crystal	symmetry	system	method	result
D022 HfGa3	I4/mmm, #139	element: Ga	PBEsol, harmonic	lowest Γ-point optical phonon frequency (PBEsol, negative if imaginary) 60 cm⁻¹; GGA-PBEsol frequency of the top Gamma-point phonon excluding the LO shift 224 cm⁻¹; min ωph(q) over cell-doubling q (PBEsol, < 0 if imaginary) 67 cm⁻¹; most negative imaginary-mode wavenumber calculated with the PBEsol functional (0 if none) 0 cm⁻¹; maximum lattice vibrational frequency at the PBEsol level 237 cm⁻¹; mean vibrational frequency calculated with the PBEsol functional 142 cm⁻¹
ZrTc2	Fd-3m, #227	-	PBEsol, harmonic	lowest Γ-point optical phonon frequency (PBEsol, negative if imaginary) 138 cm⁻¹; GGA-PBEsol frequency of the top Gamma-point phonon excluding the LO shift 305 cm⁻¹; min ωph(q) over cell-doubling q (PBEsol, < 0 if imaginary) 72 cm⁻¹; most negative imaginary-mode wavenumber calculated with the PBEsol functional (0 if none) 0 cm⁻¹; maximum lattice vibrational frequency at the PBEsol level 305 cm⁻¹; mean vibrational frequency calculated with the PBEsol functional 152 cm⁻¹
Ac3NS3	R3c	-	PBEsol, harmonic	lowest Γ-point optical phonon frequency (PBEsol, negative if imaginary) 56 cm⁻¹; GGA-PBEsol frequency of the top Gamma-point phonon excluding the LO shift 480 cm⁻¹; min ωph(q) over cell-doubling q (PBEsol, < 0 if imaginary) 34 cm⁻¹; most negative imaginary-mode wavenumber calculated with the PBEsol functional (0 if none) 0 cm⁻¹; maximum lattice vibrational frequency at the PBEsol level 538 cm⁻¹; mean vibrational frequency calculated with the PBEsol functional 182 cm⁻¹
Cr2UO6	P-31m, #162	-	PBEsol, harmonic	lowest Γ-point optical phonon frequency (PBEsol, negative if imaginary) 194 cm⁻¹; GGA-PBEsol frequency of the top Gamma-point phonon excluding the LO shift 668 cm⁻¹; min ωph(q) over cell-doubling q (PBEsol, < 0 if imaginary) 77 cm⁻¹; most negative imaginary-mode wavenumber calculated with the PBEsol functional (0 if none) 0 cm⁻¹; maximum lattice vibrational frequency at the PBEsol level 679 cm⁻¹; mean vibrational frequency calculated with the PBEsol functional 356 cm⁻¹
Sr2PdC3	P3m1	-	PBEsol, harmonic	lowest Γ-point optical phonon frequency (PBEsol, negative if imaginary) 32 cm⁻¹; GGA-PBEsol frequency of the top Gamma-point phonon excluding the LO shift 1497 cm⁻¹; min ωph(q) over cell-doubling q (PBEsol, < 0 if imaginary) 12 cm⁻¹; most negative imaginary-mode wavenumber calculated with the PBEsol functional (0 if none) 0 cm⁻¹; maximum lattice vibrational frequency at the PBEsol level 1497 cm⁻¹; mean vibrational frequency calculated with the PBEsol functional 477 cm⁻¹
Li2NiRu3Si2	P-4m2, #115	-	PBEsol, harmonic	lowest Γ-point optical phonon frequency (PBEsol, negative if imaginary) 117 cm⁻¹; GGA-PBEsol frequency of the top Gamma-point phonon excluding the LO shift 550 cm⁻¹; min ωph(q) over cell-doubling q (PBEsol, < 0 if imaginary) 86 cm⁻¹; most negative imaginary-mode wavenumber calculated with the PBEsol functional (0 if none) 0 cm⁻¹; maximum lattice vibrational frequency at the PBEsol level 551 cm⁻¹; mean vibrational frequency calculated with the PBEsol functional 287 cm⁻¹
GaAl2Ge3	P2/m	-	PBEsol, harmonic	lowest Γ-point optical phonon frequency (PBEsol, negative if imaginary) -28 cm⁻¹; GGA-PBEsol frequency of the top Gamma-point phonon excluding the LO shift 223 cm⁻¹; min ωph(q) over cell-doubling q (PBEsol, < 0 if imaginary) -49 cm⁻¹; most negative imaginary-mode wavenumber calculated with the PBEsol functional (0 if none) -49 cm⁻¹; maximum lattice vibrational frequency at the PBEsol level 238 cm⁻¹
LuPd2Ge2	I4/mmm, #139	element: Ge	PBEsol, harmonic	lowest Γ-point optical phonon frequency (PBEsol, negative if imaginary) 85 cm⁻¹; GGA-PBEsol frequency of the top Gamma-point phonon excluding the LO shift 290 cm⁻¹; min ωph(q) over cell-doubling q (PBEsol, < 0 if imaginary) 41 cm⁻¹; most negative imaginary-mode wavenumber calculated with the PBEsol functional (0 if none) 0 cm⁻¹; maximum lattice vibrational frequency at the PBEsol level 298 cm⁻¹; mean vibrational frequency calculated with the PBEsol functional 137 cm⁻¹
TlAgSe	P4/nmm, #129	-	PBEsol, harmonic	lowest Γ-point optical phonon frequency (PBEsol, negative if imaginary) 33 cm⁻¹; GGA-PBEsol frequency of the top Gamma-point phonon excluding the LO shift 145 cm⁻¹; min ωph(q) over cell-doubling q (PBEsol, < 0 if imaginary) -6 cm⁻¹; maximum lattice vibrational frequency at the PBEsol level 148 cm⁻¹
LaNi2Rh2Sn	Cmmm, #65	-	PBEsol, harmonic	lowest Γ-point optical phonon frequency (PBEsol, negative if imaginary) 73 cm⁻¹; GGA-PBEsol frequency of the top Gamma-point phonon excluding the LO shift 285 cm⁻¹; min ωph(q) over cell-doubling q (PBEsol, < 0 if imaginary) -62 cm⁻¹; most negative imaginary-mode wavenumber calculated with the PBEsol functional (0 if none) -62 cm⁻¹; maximum lattice vibrational frequency at the PBEsol level 312 cm⁻¹
CaIrSi3	I4mm, #107	element: Ir	PBEsol, harmonic	lowest Γ-point optical phonon frequency (PBEsol, negative if imaginary) 140 cm⁻¹; GGA-PBEsol frequency of the top Gamma-point phonon excluding the LO shift 388 cm⁻¹; min ωph(q) over cell-doubling q (PBEsol, < 0 if imaginary) 75 cm⁻¹; most negative imaginary-mode wavenumber calculated with the PBEsol functional (0 if none) 0 cm⁻¹; maximum lattice vibrational frequency at the PBEsol level 440 cm⁻¹; mean vibrational frequency calculated with the PBEsol functional 225 cm⁻¹
LaLu5Ru2Rh2	P4/mmm, #123	element: La	PBEsol, harmonic	lowest Γ-point optical phonon frequency (PBEsol, negative if imaginary) 31 cm⁻¹; GGA-PBEsol frequency of the top Gamma-point phonon excluding the LO shift 172 cm⁻¹; min ωph(q) over cell-doubling q (PBEsol, < 0 if imaginary) -40 cm⁻¹; most negative imaginary-mode wavenumber calculated with the PBEsol functional (0 if none) -40 cm⁻¹; maximum lattice vibrational frequency at the PBEsol level 176 cm⁻¹
TaN	I41md, #109	-	PBEsol, harmonic	lowest Γ-point optical phonon frequency (PBEsol, negative if imaginary) 168 cm⁻¹; GGA-PBEsol frequency of the top Gamma-point phonon excluding the LO shift 599 cm⁻¹; min ωph(q) over cell-doubling q (PBEsol, < 0 if imaginary) 114 cm⁻¹; most negative imaginary-mode wavenumber calculated with the PBEsol functional (0 if none) 0 cm⁻¹; maximum lattice vibrational frequency at the PBEsol level 616 cm⁻¹; mean vibrational frequency calculated with the PBEsol functional 378 cm⁻¹
Ca2LuAgSe4	Cmmm, #65	element: Ag	PBEsol, harmonic	lowest Γ-point optical phonon frequency (PBEsol, negative if imaginary) -8 cm⁻¹; GGA-PBEsol frequency of the top Gamma-point phonon excluding the LO shift 243 cm⁻¹; min ωph(q) over cell-doubling q (PBEsol, < 0 if imaginary) -18 cm⁻¹; most negative imaginary-mode wavenumber calculated with the PBEsol functional (0 if none) -18 cm⁻¹; maximum lattice vibrational frequency at the PBEsol level 253 cm⁻¹
cubic Laves phase NaAu2	-	element: Au	PBEsol, harmonic	lowest Γ-point optical phonon frequency (PBEsol, negative if imaginary) 60 cm⁻¹; GGA-PBEsol frequency of the top Gamma-point phonon excluding the LO shift 209 cm⁻¹; min ωph(q) over cell-doubling q (PBEsol, < 0 if imaginary) 34 cm⁻¹; most negative imaginary-mode wavenumber calculated with the PBEsol functional (0 if none) 0 cm⁻¹; maximum lattice vibrational frequency at the PBEsol level 209 cm⁻¹; mean vibrational frequency calculated with the PBEsol functional 110 cm⁻¹
NdRe6Si2	I4/mmm, #139	-	PBEsol, harmonic	lowest Γ-point optical phonon frequency (PBEsol, negative if imaginary) 105 cm⁻¹; GGA-PBEsol frequency of the top Gamma-point phonon excluding the LO shift 424 cm⁻¹; min ωph(q) over cell-doubling q (PBEsol, < 0 if imaginary) 45 cm⁻¹; most negative imaginary-mode wavenumber calculated with the PBEsol functional (0 if none) 0 cm⁻¹; maximum lattice vibrational frequency at the PBEsol level 430 cm⁻¹; mean vibrational frequency calculated with the PBEsol functional 189 cm⁻¹
MgS2O7	C2, #5	-	PBEsol, harmonic	lowest Γ-point optical phonon frequency (PBEsol, negative if imaginary) 97 cm⁻¹; GGA-PBEsol frequency of the top Gamma-point phonon excluding the LO shift 1300 cm⁻¹; min ωph(q) over cell-doubling q (PBEsol, < 0 if imaginary) 29 cm⁻¹; most negative imaginary-mode wavenumber calculated with the PBEsol functional (0 if none) 0 cm⁻¹; maximum lattice vibrational frequency at the PBEsol level 1371 cm⁻¹; mean vibrational frequency calculated with the PBEsol functional 521 cm⁻¹
Ra2SrBr6	Immm, #71	-	PBEsol, harmonic	lowest Γ-point optical phonon frequency (PBEsol, negative if imaginary) 40 cm⁻¹; GGA-PBEsol frequency of the top Gamma-point phonon excluding the LO shift 118 cm⁻¹; min ωph(q) over cell-doubling q (PBEsol, < 0 if imaginary) 24 cm⁻¹; most negative imaginary-mode wavenumber calculated with the PBEsol functional (0 if none) 0 cm⁻¹; maximum lattice vibrational frequency at the PBEsol level 146 cm⁻¹; mean vibrational frequency calculated with the PBEsol functional 82 cm⁻¹
TbTl9	Cmmm, #65	-	PBEsol, harmonic	lowest Γ-point optical phonon frequency (PBEsol, negative if imaginary) 22 cm⁻¹; GGA-PBEsol frequency of the top Gamma-point phonon excluding the LO shift 96 cm⁻¹; min ωph(q) over cell-doubling q (PBEsol, < 0 if imaginary) 11 cm⁻¹; most negative imaginary-mode wavenumber calculated with the PBEsol functional (0 if none) 0 cm⁻¹; maximum lattice vibrational frequency at the PBEsol level 100 cm⁻¹; mean vibrational frequency calculated with the PBEsol functional 55 cm⁻¹
NaGaO2	R-3m, #166	-	PBEsol, harmonic	lowest Γ-point optical phonon frequency (PBEsol, negative if imaginary) 169 cm⁻¹; GGA-PBEsol frequency of the top Gamma-point phonon excluding the LO shift 554 cm⁻¹; min ωph(q) over cell-doubling q (PBEsol, < 0 if imaginary) 77 cm⁻¹; most negative imaginary-mode wavenumber calculated with the PBEsol functional (0 if none) 0 cm⁻¹; maximum lattice vibrational frequency at the PBEsol level 605 cm⁻¹; mean vibrational frequency calculated with the PBEsol functional 327 cm⁻¹
cubic perovskite NaTaO3	-	-	PBEsol, harmonic	lowest Γ-point optical phonon frequency (PBEsol, negative if imaginary) -59 cm⁻¹; GGA-PBEsol frequency of the top Gamma-point phonon excluding the LO shift 580 cm⁻¹; min ωph(q) over cell-doubling q (PBEsol, < 0 if imaginary) -120 cm⁻¹; most negative imaginary-mode wavenumber calculated with the PBEsol functional (0 if none) -120 cm⁻¹; maximum lattice vibrational frequency at the PBEsol level 968 cm⁻¹; octahedral tilt mode frequency (PBEsol, negative if imaginary) -120 cm⁻¹
LiGaF3	P-1, #2	-	PBEsol, harmonic	lowest Γ-point optical phonon frequency (PBEsol, negative if imaginary) 65 cm⁻¹; GGA-PBEsol frequency of the top Gamma-point phonon excluding the LO shift 586 cm⁻¹; min ωph(q) over cell-doubling q (PBEsol, < 0 if imaginary) 24 cm⁻¹; most negative imaginary-mode wavenumber calculated with the PBEsol functional (0 if none) 0 cm⁻¹; maximum lattice vibrational frequency at the PBEsol level 619 cm⁻¹; mean vibrational frequency calculated with the PBEsol functional 277 cm⁻¹
Re3SnAs6	I4/mmm, #139	element: Sn	PBEsol, harmonic	lowest Γ-point optical phonon frequency (PBEsol, negative if imaginary) 84 cm⁻¹; GGA-PBEsol frequency of the top Gamma-point phonon excluding the LO shift 278 cm⁻¹; min ωph(q) over cell-doubling q (PBEsol, < 0 if imaginary) 68 cm⁻¹; most negative imaginary-mode wavenumber calculated with the PBEsol functional (0 if none) 0 cm⁻¹; maximum lattice vibrational frequency at the PBEsol level 283 cm⁻¹; mean vibrational frequency calculated with the PBEsol functional 186 cm⁻¹
LiCoNbSe4	R3m, #160	-	PBEsol, harmonic	lowest Γ-point optical phonon frequency (PBEsol, negative if imaginary) 35 cm⁻¹; GGA-PBEsol frequency of the top Gamma-point phonon excluding the LO shift 309 cm⁻¹; min ωph(q) over cell-doubling q (PBEsol, < 0 if imaginary) 15 cm⁻¹; most negative imaginary-mode wavenumber calculated with the PBEsol functional (0 if none) 0 cm⁻¹; maximum lattice vibrational frequency at the PBEsol level 311 cm⁻¹; mean vibrational frequency calculated with the PBEsol functional 185 cm⁻¹